Computed values

| crystal | space group | system | theory | result |
|---|---|---|---|---|
| ordered Hf₀.₅Zr₀.₅Se₁.₅S₀.₅ | P3m1, trigonal | start: r²SCAN | GW (G₀W₀@r²SCAN) | calculated energy gap 1.42 eV |
| LaWO₄Br | C2/m, monoclinic | - | r²SCAN shifted to the HSE06 gap | lowest photon energy with direct absorption coefficient α_dir ≥ 1 μm⁻¹ 4.58 eV; calculated blueshift of the absorption onset from the bandgap 0.83 eV; lowest photon energy with direct absorption coefficient α_dir ≥ 10 μm⁻¹ 5.13 eV; optical absorption coefficient for vertical transitions at a wavelength of 589 nm 0.00 per μm; ideal solar cell efficiency for a 0.5 μm thick absorber with direct absorption only 0.0 % |
| BaIn₄Sb₂ | C2/m, monoclinic | (010) surface, 10.2 Å thick film | DFT (r2SCAN) | workfunction 3.75 eV |
| Ba₂Fe₂GeO₇ | P2₁, monoclinic | element: O | r²SCAN, with a core hole | average O 1s core-electron binding energy (CEBE) in the core-hole approach 528.79 eV; largest O 1s core-level shift between any two sites 1.61 eV |